Computed values

formula; space group; theory; remark; mixing energy relative to ZrC and HfC in the Fm3̄m structure [meV/atom]
cubic ordered Hf₀.₂₅Zr₀.₇₅C; Pm3̄m; rev-vdW-DF2; doubtful: it includes the strain energy of another functional's geometry; 5.169